Simulation summary

[EAM (force field)] Au5 Ni1 [#123]: bulk modulus = 160 GPa
[B3LYP] antifluorite Mg2Ge: bulk modulus = 52 GPa; vs lab value: bulk modulus 54.6 GPa (Voigt average from measured stiffnesses)
[GGA-PBEsol] B2SbAs [P-4m2]: bulk modulus = 121 GPa
[r2SCAN+U] SrMnF6 [R-3]: bulk modulus = 17 GPa
[r²SCAN] Cu3 Ni2 Pt2 [#12]: bulk modulus = 202 GPa
[r²SCAN] Ni1 Pt1 Si2 V2 [#31]: bulk modulus = 178 GPa
[r2SCAN+rVV10] Li2 Mg1 Sn2 Te4 [#166]: bulk modulus = 41 GPa
[r2SCAN+U] F6 Mn2 V1 [#136]: bulk modulus = 98 GPa
[r²SCAN] Lu1 Os2 Si2 [#139]: bulk modulus = 188 GPa
[GGA-PBEsol] Li1 P1 Rh1 Y1 [#216]: bulk modulus = 120 GPa
[r²SCAN] Mn2Fe2GeAs [Pmma]: bulk modulus = 101 GPa
[r²SCAN] Sr2RhPd3Ge4 [P-4m2]: bulk modulus = 94 GPa